With r2SCAN with HSE06 band edges, we obtain for Mn on Al's site in AgAlGe2O6 in C2/c (remark: further charges may be stable) an unpaired electron count at charge +1 of 3, an unpaired electron count at charge 0 of 4 and an unpaired electron count at charge -1 of 5.